Calculated properties

According to r²SCAN, Mg6Cu16Si7-type Ni16Nb6Ge7 has a resistivity temperature coefficient α at room temperature of 0.37 % per K, a specific electrical resistance at 77 K of 14 μΩ-cm, a lowest 8 nm nanowire resistivity among the three axes at room temperature of 130 μΩ-cm, an electronic mean free path λ at room temperature weighted by contribution to the current of 3.2 nm, a Drude scattering time τ at room temperature of 14 fs and a κel at room temperature from the Wiedemann–Franz relation of 7.6 W m⁻¹ K⁻¹.
According to r²SCAN, CoYSi2 (No. 63) has a resistivity temperature coefficient α at room temperature of 0.38 % per K, a specific electrical resistance at 77 K of 3.4 μΩ-cm, a lowest 8 nm nanowire resistivity among the three axes at room temperature of 23 μΩ-cm, an electronic mean free path λ at room temperature weighted by contribution to the current of 5.4 nm, a Drude scattering time τ at room temperature of 9.1 fs and a κel at room temperature from the Wiedemann–Franz relation of 30 W m⁻¹ K⁻¹.